r2SCAN predicts that the (1 1 1) surface of Ba$_2$CaSeO$_6$ (Fm-3m) (terminated by a half layer of Ca, with Ba beneath) has a lowest empty surface level below the bottom of the conduction band of 0.78 eV and a tensile surface stress τ averaged over in-plane directions of 0.7 N/m.